Q: What does r²SCAN with HSE06's shift give for melt-quenched amorphous 35.2ZnO·31.8SnO₂·13.6In₂O₃·19.3SiO₂ (remark: a learned potential made the glass)?
A: The refractive index at 633 nm is 1.958.